Computed values

VMo4 (R-3m)
functional: r2SCAN meta-GGA
atomic volume: 15.1 Å^3/atom

Y2ZrIr4Ga3 (P-4m2)
functional: r2SCAN meta-GGA
atomic volume: 18.8 Å^3/atom

Sn₂V₃Nb₃ (Pmm2, #25)
functional: r2SCAN meta-GGA
atomic volume: 17.1 Å^3/atom

layered perovskite MoSr₂O₄ (I4/mmm, #139), -1% uniaxial strain along [001]
functional: r2SCAN meta-GGA
atomic volume: 14.0 Å^3/atom